[HSE06 hybrid DFT] ThOTe (thorium oxytelluride) [P4/nmm], (001) surface plane, outermost layer Te, subsurface Th, from the bulk band edges: E_vac − E_CBM = 4.60 eV
[HSE06 hybrid DFT] La3BiO7 [Cmcm], (001) surface plane, outermost layer half a plane of LaBi, subsurface 2 O, from the bulk band edges: E_vac − E_CBM = 3.25 eV
[BEEF-vdW] MgFeF4 [C2/c], (001) surface plane, 3.6 Å thick layer: E_vac − E_CBM = 5.06 eV
[r2SCAN+rVV10] ordered In0.75Al0.25Sb [P-43m], (210) surface plane, outermost layer half a plane of In, subsurface Sb, from the bulk band edges: E_vac − E_CBM = 4.08 eV